Task: estimate the r2SCAN shifted to the HSE06 gap result for EuReH9 [P63/mmc].
Answer: long-wavelength limit of the optical refractive index n_∞ 2.07, electronic part of the relative permittivity (ε_el) 4.29, n at 589 nm 2.19, Δn (long-wavelength limit) 0.098, optical anisotropy Δn (589 nm) 0.165 and photon energy hν at the 1 per micron onset of direct absorption 2.48 eV